DFT results

* Ca2SiS4 (P21/m): r2SCAN meta-GGA main component Vzz of the EFG tensor at Si -0.40 ×10²¹ V/m², asymmetry parameter of the electric field gradient at Si 0.73
* Cu2PdTi (Pmmn): r2SCAN meta-GGA g(EF) 0.59 per eV per atom
* Zr6CoAl2 (P-62m): r2SCAN meta-GGA (remark: has imaginary modes) most imaginary phonon frequency -41 cm^-1, highest lattice vibrational frequency 309 cm^-1
* Al3W4Sc2C3 i-MAX phase (C2/c): r2SCAN meta-GGA product of resistivity and electron mean free path along the least favourable axis 27.6 ×10⁻¹⁶ Ω m²
* monolayer MoSi2N4 on Al(111): r2SCAN+rVV10 ideal work of separation (unrelaxed) 0.322 J/m^2, interfacial separation d_int 3.513 angstrom, WF of the contact 4.129 eV, vacuum-level shift ΔE_vac upon sheet adsorption -0.423 eV
* SrSiN2 (P21/c): r2SCAN meta-GGA convex hull distance ΔE_hull 0.0 meV per atom, cohesive energy (E_coh) 5.40 eV/atom, mass density 4.33 g cm⁻³
* PdBa4P (P2/m): r2SCAN+rVV10 NN Ba–P separation 3.13 angstrom, NN Ba–Pd separation 3.15 angstrom
* Cm2SiO4(CO3) (P-1): r2SCAN shifted to the HSE06 gap static index of refraction (electronic only) 1.84, ε_inf 3.38, n(589 nm) 1.86, birefringence in the long-wavelength limit 0.078, birefringence at a wavelength of 589 nm 0.081, reciprocal dispersive power 63
* WCr2Ba3O9 (P63/mmc), absolute temperature 300 K: r2SCAN+U lattice component of thermal conductivity (κl) 6.5 W/mK, isotopically pure κph 6.6 W/mK, lattice thermal conductivity at a grain size of 100 nm 4.0 W/mK, lattice thermal diffusivity 2.6 mm²/s, ρc_v 2.48 MJ/(m³ K), anharmonic phonon linewidth as a percentage of phonon frequency (weighted by heat capacity) 1.2
* ScMg6S8 (Fm-3m): r2SCAN meta-GGA g(EF) 0.43 per eV per atom
* InMg3 (P63/mmc): r2SCAN meta-GGA g(EF) 0.43 per eV per atom
* La3As2O7Br (P42/mnm): r2SCAN meta-GGA V/N 18 Å3/atom
* MnMgCsBr5 (C2/c): r2SCAN+U+rVV10 Néel temperature TN 2.3 K, magnetic transition temperature (MFA) 3.1 K, paramagnetic Curie temperature θp -3.1 K, magnon bandwidth W 0.32 meV, maximum spin wave speed c_max 0.25 km s⁻¹, smallest spin wave velocity 0.13 km s⁻¹
* CuN2O6 (P-1), absolute temperature 300 K: r2SCAN+rVV10 κ_lat (a axis) 7.0 W/mK, κ_lat (b axis) 3.5 W/mK, κ_lat (c axis) 1.2 W/mK
* K2GeSe3 (P-1), absolute temperature 300 K: r2SCAN+rVV10 lattice component of thermal conductivity (κl) 0.66 W/mK, isotopically pure κph 0.67 W/mK, lattice thermal conductivity at a grain size of 100 nm 0.57 W/mK, lattice thermal diffusivity 0.51 mm²/s, ρc_v 1.29 MJ/(m³ K), anharmonic phonon linewidth as a percentage of phonon frequency (weighted by heat capacity) 5.2
* AgC4N3 (Ima2), Au substituting for Ag, 1 in 6: rev-vdW-DF2 (remark: doubtful: it includes the strain energy of another functional's geometry) substitutional energy 0.6 eV
* SnAuF6 (P-1): r2SCAN+rVV10 ⟨q_Bader⟩(Au) 1.30 e, ⟨q_Bader⟩(Sn) 2.83 e, ⟨q_Bader⟩(F) -0.69 e
* GaZn2CuS4 (I-4): r2SCAN+rVV10 net magnetization 0.0 Bohr magnetons per atom
* Zn5Pt3 (Cmmm): r2SCAN meta-GGA Bader volume averaged over Pt sites 19.0 Å3, Bader volume averaged over Zn sites 11.2 Å3
* Co2YBP (I4mm): r2SCAN meta-GGA main component Vzz of the EFG tensor at B 1.43 ×10²¹ V/m², asymmetry parameter of the electric field gradient at B 0.00, abs(CQ) for B 1.40 MHz, highest nuclear quadrupole resonance frequency of boron 0.701 MHz, main component Vzz of the EFG tensor at P 2.04 ×10²¹ V/m², asymmetry parameter of the electric field gradient at P 0.00
* layered monoclinic GeSe2, Se vacancy, at (0.17, 0.02, 0.19) on a 4e lattice site: DD-RSH-CAM (remark: further charges may be stable) ZPL for capture of a valence-band hole (initial charge state -1) 2.60 eV, Franck–Condon shift for hole capture at charge -1 0.73 eV, average phonon energy ⟨ħω⟩ for hole trapping at a defect of charge -1 17 meV, lower bound on the electron–phonon coupling strength (Huang–Rhys S) for hole capture at defect charge -1 44.2, classical barrier ΔEb for non-radiative hole capture in the -1 charge state 1.19 eV, PL peak position for radiative hole capture by the -1 charge state 1.87 eV
* GaAl2As3 (Cc), electrons: r2SCAN+SOC (PF/τ)_max (300 K, abs(S) ≥ 100 μV/K) 10 ×10¹⁰ W/(m K² s), (PF/τ)_max (600 K, abs(S) ≥ 100 μV/K) 45 ×10¹⁰ W/(m K² s)
* amorphous In59Sn31Zn10 oxide: r2SCAN+rVV10 (remark: a learned potential made the glass; this method failed its lab check; its conductivities tend to be low) Allen–Feldman (AF) thermal conductivity at T = 300 K 0.804 W/mK, thermal diffusivity D at T = 300 K 0.325 mm²/s
* SmAsO4 (I41/a): r2SCAN meta-GGA E_f -2.6 eV/atom
* melt-quenched amorphous Si0.81Mg0.19OxNy (N/(N+O) = 0.09): r2SCAN+rVV10 (remark: a learned potential made the glass) average Z*(Mg) 2.05 e, average Z*(N) -1.98 e, average Z*(O) -1.70 e, average Z*(Si) 3.21 e
* fluorite-type CoSi2(110) (Fm-3m), terminated by half a layer of CoSi2, with CoSi2 beneath: r2SCAN meta-GGA change in distance of the outermost Si atoms from the slab midplane on relaxation -0.14 angstrom, change in distance of the outermost Co atoms from the slab midplane on relaxation -0.01 angstrom
* In2BiSbO8 (Cmmm): r2SCAN meta-GGA average on-site harmonic force constant for bismuth 442 N/m, average on-site harmonic force constant for indium 272 N/m, average on-site harmonic force constant for antimony 513 N/m, average on-site harmonic force constant for oxygen 211 N/m
* ZnIr2S5 (C2/m): r2SCAN+rVV10 mass density 7.34 g cm⁻³, cohesive energy (E_coh) 4.56 eV/atom
* In7PrSe20 (Cm): r2SCAN+rVV10 (remark: 4f moments left out) net magnetization 0.0 Bohr magnetons per atom
* SrZn(OH)4·H2O (P-1): r2SCAN meta-GGA electron Fröhlich coupling constant 2.62, electron polaron binding energy 153 meV, electron effective mass including polaronic renormalisation 0.79 m_e, effective longitudinal optical phonon frequency 56 meV
* Lu3B5O12 (Pmna), Mg at the Lu position, crystallographic site 8i, (x, y, z) = (0.14, 0.0, 0.31): DD-RSH-CAM (remark: further charges may be stable) (-1/0) thermodynamic transition level above the valence band edge 2.05 eV, (-1/0) thermodynamic transition level below the conduction band edge 6.94 eV
* ordered PbZr0.75Ti0.25O3 (P4/mmm), P = 2 GPa: DFT (PBEsol) directional harmonic mean hole mass ⟨1/mh*⟩⁻¹ 0.441 m_e